DFT results

Cl$_3$Gd$_2$ in No. 12
functional: PBE
volume of the unit cell: 572.0 Å³
number of atoms in the cell: 20
volume per atom: 28.60 Å³

zircon-type LuO$_4$V in No. 141
functional: r2SCAN
cell volume V: 305.9 Å³
number of atoms in the cell: 24
volume per atom: 12.75 Å³

TaMn7Ni8As8 in R3m
functional: r2SCAN
conventional cell volume (hexagonal axes, 72 atoms): 1078 Å³
volume per atom: 14.97 Å³

Sr2HfZrO6 in P4/mmm
functional: PBEsol
volume of the conventional unit cell: 139.4 Å³
number of atoms in the cell: 10

FeGe$_2$ in No. 64
functional: r2SCAN
unit-cell volume: 367.4 Å³
number of formula units Z: 8

ITe in No. 41
functional: rev-vdW-DF2
unit cell volume (16 atoms): 597.8 Å³
volume per atom: 37.36 Å³

GaNiPt$_2$ in No. 123
functional: PET-OMat-S (machine-learned potential)
volume of the conventional unit cell: 56.31 Å³
number of atoms in the cell: 4

C15H20N2O in Cc
functional: r²SCAN+rVV10
unit cell volume (Z = 4): 1281 Å³
volume per atom: 8.430 Å³

Ge$_2$Si$_2$WZr in No. 38
functional: PBE
cell volume (12 atoms): 190.9 Å³

Ra2ZrTiO6 in Amm2
functional: r²SCANh
volume of the conventional unit cell: 291.2 Å³
number of formula units Z: 2

Ge$_2$Pb$_3$Se$_5$ in No. 166
functional: PBEsol
unit cell volume (hexagonal axes, 30 atoms): 763.5 Å³

PdPt$_2$Si$_3$ in No. 99
functional: LDA
volume of the conventional unit cell: 169.0 Å³
number of formula units Z: 2